According to G0W0@r2SCAN, before the exciton, molybdenum(VI) oxide (Pm, monoclinic) has a calculated Eg (G0W0, no excitonic correction) of 1.70 eV.

At the G0W0@r2SCAN, before the exciton level, potassium aluminum tetrafluoride (P4/mbm, tetragonal) shows a calculated Eg (G0W0, no excitonic correction) of 12.43 eV.

According to G0W0@r2SCAN, before the exciton, Na2(NO3)Cl (Pnma) has a calculated Eg (G0W0, no excitonic correction) of 7.84 eV.

At the G0W0@r2SCAN, before the exciton level, KPH2 (P21/m) shows a calculated Eg (G0W0, no excitonic correction) of 4.43 eV.